Task: estimate the HSE06+D3 result for Bi$_{2}$SrO$_{6}$ (P$\bar{3}$1m, No. 162).
Answer: net magnetization 0.00 μ_B/atom

Q: What does r2SCAN+U give for GaPdNiF$_{6}$ (C2/c, No. 15) (at 300 K)?
A: The phononic part of the thermal conductivity for heat flow along the crystallographic a axis is 3.8 W/(m K), the lattice thermal conductivity along the b axis is 4.0 W/(m K) and the lattice thermal conductivity along [001] is 1.4 W/(m K).

Task: estimate the r2SCAN result for Zr4Co4Ge7 (I4/mmm).
Answer: number of 4p electrons per germanium atom in filled states 2.9 and germanium 4p band centre (filled states only, Fermi level at zero) -3.78 eV

Task: estimate the BLYP result for YO$_{2}$ (P4$_{2}$/mnm, No. 136).
Answer: formation energy from the elements -2.72 eV/atom

Task: estimate the PET-OMat-S (machine-learned potential) result for MoRhCo6 (P4/mmm).
Answer: average volume per atom 11.6 Å³/atom

Task: estimate the PBEsol result for Pt$_{4}$NiRu (Amm2, No. 38).
Answer: average volume per atom 14.1 Å³/atom

Q: What does r2SCAN+U+rVV10 give for InMnTlBr$_{4}$ (P2$_{1}$/m, No. 11)?
A: The net magnetization is 0.00 μ_B/atom.

Task: estimate the r2SCAN+rVV10 result for KInBr4 (Pnna).
Answer: shear modulus G 6.1 GPa, E 15.9 GPa, negative ratio of transverse to axial strain 0.31, density 3.80 g cm⁻³, bulk modulus 13.7 GPa and universal elastic anisotropy index 0.69

Q: What does r2SCAN give for chlorine at an interstitial site in Be$_{3}$Nb$_{2}$Si (Fmmm, No. 69)?
A: The interstitial chlorine binding energy is -3.59 eV, the relaxation volume Ω$_{rel}$ of an interstitial chlorine atom is 18.3 Å3 and the ΔM$_{tot}$ of the cell on adding one Cl atom is 0.00 Bohr magnetons.

Q: What does r2SCAN give for La2PdAl3 (P63/mmc)?
A: The ⟨V$_{Bader}$⟩(La) is 23.1 Å3, the ⟨V$_{Bader}$⟩(Pd) is 26.9 Å3 and the ⟨V$_{Bader}$⟩(Al) is 18.7 Å3.

Task: estimate the LDA result for CaGeSe$_{2}$ (Fd$\bar{3}$m, No. 227).
Answer: m$_{h}$* (harmonic average over directions) 0.862 m_0, G$_{Hill}$ 38.88 GPa, VRH Young's modulus 96.71 GPa, c$_{11}$ 158.3 GPa and c$_{12}$ 15.23 GPa

Q: What does r2SCAN+U give for NiVO4 (C2/m)?
A: The 11 component of the elastic stiffness tensor in Voigt notation is 249 GPa, the 12 component of the elastic stiffness tensor in Voigt notation is 109 GPa, the 13 component of the elastic stiffness tensor in Voigt notation is 97.5 GPa, the 22 component of the elastic stiffness tensor in Voigt notation is 316 GPa, the 23 component of the elastic stiffness tensor in Voigt notation is 92.1 GPa and the 33 component of the elastic stiffness tensor in Voigt notation is 125 GPa.

Task: estimate the PBEsol+DMFT result for Mn2Pd5Cu (I4/mmm).
Answer: maximum dynamically screened moment of a d shell in the paramagnetic state 4.051 Bohr magnetons and largest unscreened (instantaneous) d-shell local moment 4.135 Bohr magnetons

Task: estimate the r2SCAN+rVV10 result for Mo$_{2}$YN$_{5}$ (C2/c, No. 15).
Answer: net magnetization 0.00 μ_B/atom

Q: What does r2SCAN give for a neutral arsenic vacancy in Cr$_{3}$Ba$_{2}$As$_{2}$O$_{2}$ (I4/mmm, No. 139) (As-rich)?
A: The defect formation energy is 2.94 eV.

Task: estimate the r2SCAN+U+rVV10 result for SrMnCl4 (I41/a).
Answer: density 3.04 g cm⁻³ and ΔE vs. competing phases 23 meV atom⁻¹

Task: estimate the r2SCAN with spin–orbit coupling result for Sn5TeSe4 (C2/m) (remark: The undoped crystal's own electrons and holes change the coefficient by 10 μV/K or more up to 10¹⁸ per cm³ at 300 K, up to 10¹⁹ at 600 K and up to 10²⁰ at 900 K, and the second set's often at heavier doping and lower temperature too. Those values, of which some even have their sign reversed, hang on the gap, and on giving electrons and holes the same relaxation time. r2SCAN usually makes a gap too narrow. HSE06 gives these bands a gap of 0.14 eV).
Answer: intrinsic carrier concentration at 300 K 7.9e+17 cm^-3, intrinsic carrier concentration at 600 K 1e+19 cm^-3 and intrinsic carrier concentration at 900 K 3.3e+19 cm^-3

Task: estimate the r2SCAN result for Ni$_{2}$CoTa (Pmmn, No. 59).
Answer: net magnetization 0.00 μ_B/atom

Task: estimate the r2SCAN result for WCuBa$_{2}$O$_{6}$ (I4/mmm, No. 139).
Answer: effective mass of electrons 3.40 m_0

Q: What does r2SCAN+rVV10 give for amorphous 77SiO$_{2}$-14SrO-9MgO (mol%) (remark: a learned potential made the glass)?
A: The harmonic specific heat at 100 K is 0.262 kJ/(kg K), the harmonic specific heat at 150 K is 0.396 kJ/(kg K), the harmonic specific heat at 200 K is 0.507 kJ/(kg K), the harmonic specific heat at 250 K is 0.597 kJ/(kg K), the harmonic specific heat at 300 K is 0.673 kJ/(kg K) and the harmonic specific heat at 400 K is 0.786 kJ/(kg K).

Q: What does rev-vdW-DF2 give for Pb2SnI6 (R-3m)?
A: The average volume per atom is 41.8 Å³/atom.

Q: What does HSE06 give for CaSr$_{3}$S$_{4}$ (Cmmm, No. 65)?
A: The calculated E$_{g}$ (direct) is 3.41 eV and the calculated band gap in the presence of spin-orbit coupling is 3.37 eV.

Q: What does rev-vdW-DF2 give for Pt$_{4}$Ti$_{4}$Ge$_{3}$Si (Pmm2, No. 25)?
A: The calculated electronic band gap is 0.89 eV.

Q: What does r2SCAN give for PdTaHf$_{2}$ (P4/mmm, No. 123)?
A: The bandwidth of hyperbolic dispersion is 0.00 eV and the average interband dielectric loss factor ε″ over the 800–2500 nm band is 44.